Calculated properties

Calculations on Mg4ZnO5 (magnesium zinc oxide) (P-1) with HSE06 yield a calculated band gap of 5.4 eV.
Calculations on PdAg24Sn7 intermetallic (Imm2) with r2SCAN yield a formation energy of 0.0 eV atom⁻¹.
Calculations on Ca2GaBiAs (calcium gallium bismuth arsenide) (P21/m) with HSE06 yield a calculated fundamental gap including spin–orbit effects of 0.00 eV.
Calculations on Ni5InAl4 intermetallic (P4/mmm) with r2SCAN yield a bulk elastic modulus of 166 GPa.
With r2SCAN+rVV10, we obtain for BaAg2SiSe2S2 (Fmm2) a dNN(Si–S) of 2.12 Å, a dNN(Si–Se) of 2.28 Å, a dNN(Ag–S) of 2.64 Å and a dNN(Ba–S) of 3.29 Å.
Calculations on a substitutional Si impurity at the Ga site in rhombohedral GaF3 with r2SCAN with HSE06 band edges (remark: further charges may be stable) yield an ε(+/0) − Ev of 7.02 eV and an Ec − ε(+/0) of 0.73 eV.
Calculations on the Mo (110)/Ta-terminated tungsten carbide-type TaN (10−11) interface with r2SCAN+rVV10 yield a separation work of 4.51 J/m², an effective work of adhesion min(W_sep, 2γ_metal) of 4.51 J/m², a θc of 70.2 ° and an interfacial distance of 2.36 Å.
Calculations on V3Zn2N (vanadium zinc nitride) (P4132) with r2SCAN yield an elastic modulus c11 of 376 GPa, an elastic modulus c12 of 126 GPa and an elastic modulus c44 of 144 GPa.
With r2SCAN, we obtain for the (1 1 0) face of NdFe4Al8 intermetallic (I4/mmm) (outermost layer half a plane of NdFe2, subsurface 2 Al) a displacement of surface iron atoms away from the middle of the slab of -0.15 Å and a displacement of surface neodymium atoms away from the middle of the slab of 0.02 Å.
Calculations on Fe4B6O12S (Cm) with r2SCAN+U yield a formation energy of -2.2 eV atom⁻¹.
Calculations on InNbP2O8 (C2/m) with r2SCAN yield an average atomic basin volume of indium from Bader analysis of 31.1 Å³, an average atomic basin volume of niobium from Bader analysis of 8.8 Å³, an average atomic basin volume of phosphorus from Bader analysis of 2.9 Å³ and an average atomic basin volume of oxygen from Bader analysis of 16.7 Å³.
Calculations on monolayer SbI3 stacked on monolayer ZrS2 with r2SCAN+rVV10 yield an E_bind of 11.18 meV Å⁻², an interlayer distance of 3.523 Å and an interfacial dipole shift of -0.112 eV.